Calculations on AuCu6Ni2 (space group R-3m) with DFT-r2SCAN yield an unsigned quadrupole coupling constant (QCC) of Cu of 9.36 MHz and a max. NQR freq. (Cu) of 4.70 MHz.